Simulation summary

Formula & Symmetry & Theory & Result \\
\hline
KNF5 & C2/m & r²SCAN+rVV10 & average volume of potassium atoms by Bader partitioning 18.7 Å^3; average volume of nitrogen atoms by Bader partitioning 9.6 Å^3; average volume of fluorine atoms by Bader partitioning 15.0 Å^3 \\
Ti3NbGa2N2 & P3m1 & r2SCAN & average volume of titanium atoms by Bader partitioning 9.7 Å^3; average volume of niobium atoms by Bader partitioning 14.0 Å^3; average volume of gallium atoms by Bader partitioning 20.1 Å^3; average volume of nitrogen atoms by Bader partitioning 11.0 Å^3 \\
Sr2Sc4As3O2 & I4/mmm & r2SCAN & average volume of strontium atoms by Bader partitioning 19.9 Å^3; average volume of scandium atoms by Bader partitioning 11.2 Å^3; average volume of arsenic atoms by Bader partitioning 35.6 Å^3; average volume of oxygen atoms by Bader partitioning 13.9 Å^3 \\
Ti6RuAl & C2/m & r2SCAN & average volume of titanium atoms by Bader partitioning 14.1 Å^3; average volume of ruthenium atoms by Bader partitioning 26.8 Å^3; average volume of aluminum atoms by Bader partitioning 18.3 Å^3 \\
KNd3Te8 & P21/c & r²SCAN+rVV10 & average volume of potassium atoms by Bader partitioning 21.8 Å^3; average volume of neodymium atoms by Bader partitioning 20.9 Å^3; average volume of tellurium atoms by Bader partitioning 39.2 Å^3 \\
Co2MnS4 & P4_122 & r2SCAN & average volume of cobalt atoms by Bader partitioning 10.9 Å^3; average volume of manganese atoms by Bader partitioning 9.5 Å^3; average volume of sulfur atoms by Bader partitioning 20.2 Å^3 \\
Ca2Te3O8 & C2/c & r2SCAN & average volume of calcium atoms by Bader partitioning 12.2 Å^3; average volume of tellurium atoms by Bader partitioning 22.0 Å^3; average volume of oxygen atoms by Bader partitioning 17.2 Å^3 \\
RuPt5 & C2/m & r2SCAN & average volume of ruthenium atoms by Bader partitioning 13.2 Å^3; average volume of platinum atoms by Bader partitioning 15.4 Å^3 \\
SrFeCoSi2 & I-4m2 & r2SCAN & average volume of strontium atoms by Bader partitioning 17.5 Å^3; average volume of iron atoms by Bader partitioning 14.5 Å^3; average volume of cobalt atoms by Bader partitioning 15.0 Å^3; average volume of silicon atoms by Bader partitioning 19.0 Å^3 \\
Sc4FeIr & C2/c & r2SCAN & average volume of scandium atoms by Bader partitioning 13.5 Å^3; average volume of iron atoms by Bader partitioning 26.1 Å^3; average volume of iridium atoms by Bader partitioning 39.6 Å^3 \\
HfRh5Ga4 & P4/mmm & r2SCAN & average volume of hafnium atoms by Bader partitioning 13.1 Å^3; average volume of rhodium atoms by Bader partitioning 17.1 Å^3; average volume of gallium atoms by Bader partitioning 10.9 Å^3 \\
Zr6CoZn5 & Immm & r2SCAN & average volume of zirconium atoms by Bader partitioning 16.5 Å^3; average volume of cobalt atoms by Bader partitioning 19.6 Å^3; average volume of zinc atoms by Bader partitioning 19.7 Å^3 \\
Pd3CrO6 & Cmmm & r2SCAN & average volume of palladium atoms by Bader partitioning 13.2 Å^3; average volume of chromium atoms by Bader partitioning 8.5 Å^3; average volume of oxygen atoms by Bader partitioning 10.4 Å^3 \\
BaAg3F12 & R-3c & r2SCAN & average volume of silver atoms by Bader partitioning 14.6 Å^3; average volume of barium atoms by Bader partitioning 22.7 Å^3; average volume of fluorine atoms by Bader partitioning 13.8 Å^3 \\
Sc(SeH)Se & Pmn21 & r²SCAN+rVV10 & average volume of scandium atoms by Bader partitioning 10.7 Å^3; average volume of hydrogen atoms by Bader partitioning 7.2 Å^3; average volume of selenium atoms by Bader partitioning 33.2 Å^3 \\
NiPtGe2 & Pmn2_1 & r2SCAN & average volume of nickel atoms by Bader partitioning 12.1 Å^3; average volume of platinum atoms by Bader partitioning 19.2 Å^3; average volume of germanium atoms by Bader partitioning 14.3 Å^3 \\
MgMnAsO6 & P-31c & r²SCAN+U & average volume of magnesium atoms by Bader partitioning 4.8 Å^3; average volume of manganese atoms by Bader partitioning 6.5 Å^3; average volume of arsenic atoms by Bader partitioning 5.7 Å^3; average volume of oxygen atoms by Bader partitioning 12.0 Å^3 \\
RaPbF6 & R-3 & r2SCAN & average volume of radium atoms by Bader partitioning 26.8 Å^3; average volume of lead atoms by Bader partitioning 12.9 Å^3; average volume of fluorine atoms by Bader partitioning 14.6 Å^3 \\
ErZnSn2 & P4/nmm & r2SCAN & average volume of erbium atoms by Bader partitioning 17.2 Å^3; average volume of zinc atoms by Bader partitioning 17.4 Å^3; average volume of tin atoms by Bader partitioning 28.1 Å^3 \\
Sc6Au5In & Immm & r2SCAN & average volume of scandium atoms by Bader partitioning 11.3 Å^3; average volume of gold atoms by Bader partitioning 28.8 Å^3; average volume of indium atoms by Bader partitioning 26.0 Å^3 \\
TaCoGa5 & P4/mmm & r2SCAN & average volume of tantalum atoms by Bader partitioning 15.9 Å^3; average volume of cobalt atoms by Bader partitioning 13.0 Å^3; average volume of gallium atoms by Bader partitioning 15.4 Å^3 \\
TlAg2AsS4 & I222 & r2SCAN & average volume of thallium atoms by Bader partitioning 28.7 Å^3; average volume of silver atoms by Bader partitioning 21.6 Å^3; average volume of arsenic atoms by Bader partitioning 14.3 Å^3; average volume of sulfur atoms by Bader partitioning 26.2 Å^3 \\
La3Au3Sb4 & I-43d & r²SCAN+rVV10 & average volume of lanthanum atoms by Bader partitioning 22.0 Å^3; average volume of gold atoms by Bader partitioning 24.7 Å^3; average volume of antimony atoms by Bader partitioning 30.4 Å^3 \\
Ti2Co3Ir3 & Pmmm & r2SCAN & average volume of titanium atoms by Bader partitioning 8.6 Å^3; average volume of cobalt atoms by Bader partitioning 11.5 Å^3; average volume of iridium atoms by Bader partitioning 17.9 Å^3 \\